DFT results

compound, space group, method, "S (undoped, 900 K) [μV K⁻¹]"
CdZnGe2P4, No. 82, r2SCAN with spin–orbit coupling, -175